Computed values

SnZnSe3 [C2221]
functional: r2SCAN+rVV10
net magnetization: 0.00 Bohr magnetons per atom

orthorhombic calcium titanate (010)/titanium dioxide (112) [I41/amd] heterojunction, coincidence cell 2
functional: r2SCAN+rVV10 with HSE06 band edges
hole barrier from CaTiO3 into TiO2: 0.540 eV
electron barrier from TiO2 into CaTiO3: 0.875 eV

Cs2CuCl7 [I4/mmm]
functional: HSE
calculated electronic band gap: 1.77 eV

TlCeTe2 [R-3m]
functional: HSE
calculated smallest direct gap: 1.36 eV

C6H10N4O8S2Zn [P-1]
functional: r2SCAN+rVV10
2p orbital population per N atom (occupied states): 3.4
nitrogen 2p band centre (filled states only, valence band top at zero): -4.77 eV
1s orbital population per H atom (occupied states): 0.5
hydrogen 1s band centre (filled states only, valence band top at zero): -6.85 eV
3p orbital population per S atom (occupied states): 1.5
sulfur 3p band centre (filled states only, valence band top at zero): -6.86 eV

SnAu2MgCa [I-4m2], fixed SrMgAu2Sn cell
functional: TPSS
calculated electronic band gap: 0.00 eV

zircon-type CrEuO4
functional: r²SCAN
remark: may be too low, without LO-TO splitting
ω_max: 919 cm⁻¹

ferroelectric LiNbO3 [R3c], O vacancy
functional: DD-RSH-CAM
remark: further charges may be stable
zero-phonon line (ZPL) for hole capture at q = +1: 4.77 eV
E_rel (h⁺ capture at q = +1): 1.21 eV
mean phonon energy Eph for capture of a hole by the +1 charge state: 78 meV
Huang–Rhys factor (lower bound) for hole capture in the +1 charge state: 15.6
classical barrier ΔEb for non-radiative hole capture in the +1 charge state: 2.62 eV
luminescence band maximum for radiative capture of a hole by the defect with charge +1: 3.56 eV

CoBa2B2O6 [R-3m], +2.4% (0001) biaxial strain
functional: HSEsol
net magnetization: 0.27 Bohr magnetons per atom

CsRb2Cu2Cl6 [C2/m]
functional: r2SCAN+U+rVV10
transport spin polarization Pt: -100 %

Co2Te [Cmcm]
functional: r2SCAN+rVV10
enthalpy of formation: 0.04 eV atom⁻¹

ThSrRb2S4 [P2/m], yttrium incorporated on the thorium sublattice
functional: r2SCAN+rVV10 with HSE06 band edges
zero-phonon line for electron capture in charge state 0: 2.34 eV
relaxation energy for electron capture in charge state 0: 0.63 eV
mean phonon energy ħω for electron capture at q = 0: 22 meV
S (Huang–Rhys, lower bound) for e⁻ capture at q = 0: 28.2
classical ΔEb for nonradiative electron capture at charge 0: 1.16 eV
emission maximum assuming radiative electron capture by a center of charge 0: 1.71 eV

K2CaP2O7 [P21/c]
functional: r²SCAN
E_above_hull: 0.0 meV/atom
cohesion energy: 5.28 eV atom⁻¹
ρ_calc: 2.77 g/cm^3

Sn3EuCs4Se9 [R3]
functional: r2SCAN+rVV10
Eu-projected spin moment magnitude from a calculation with spin-orbit coupling: 6.75 μ_B
net spin magnetisation including spin-orbit coupling: 6.94 μB per formula unit

PbRb2Br2I2 [I4/mmm]
functional: vdW-DF3-opt2
bulk elastic modulus: 16 GPa

WV8Hf3 [P3m1]
functional: r²SCAN
shear modulus G: 12.7 GPa
Young's modulus: 37.2 GPa
Poisson's ratio ν: 0.46
ρ_calc: 10 g/cm^3
inverse volume compressibility: 174 GPa
elastic anisotropy (universal index): 2.1

MgZnS2 [P3m1], at 300 K
functional: r²SCAN
wavenumber below which vibrational modes carry 50% of the heat current: 53 cm⁻¹
wavenumber below which vibrational modes carry 90% of the heat current: 133 cm⁻¹

MoPd5 [Cmmm]
functional: r²SCAN
net magnetization: 0.00 Bohr magnetons per atom

WRu4Sr8TeO24 [C2/m]
functional: r²SCAN
ρ_calc: 6.13 g/cm^3
E_hull (compound itself excluded from the hull): 27 meV/atom
cohesion energy: 5.35 eV atom⁻¹

V3CrMg2O8 [R-3], T/K = 600
functional: r2SCAN+U
cubic force at classical thermal amplitudes (% of harmonic): 22
Γ_4ph as a percentage of Γ_total for heat-carrying phonons: 5
percentage contribution of tunneling to thermal conductivity: 5

Sr3AlSbO7 [I4mm]
functional: r²SCAN
remark: has imaginary modes
most negative phonon frequency: -154 cm⁻¹
ω_max: 912 cm⁻¹
highest LO phonon frequency at Γ: 871 cm⁻¹

AlNi6Ca2Si [R-3]
functional: r²SCAN
principal EFG component Vzz at the Si site: 4.76 ×10²¹ V/m²
EFG asymmetry parameter η at the Si site: 0.00

Hf5Si4 [P41212], (001) slab, outermost layer half a layer of Hf, subsurface Hf and Si
functional: r²SCAN
WF: 3.74 eV

TaTlSi3O9 [P-6c2]
functional: r²SCAN
principal EFG component Vzz at the Si site: 2.07 ×10²¹ V/m²
EFG asymmetry parameter η at the Si site: 0.11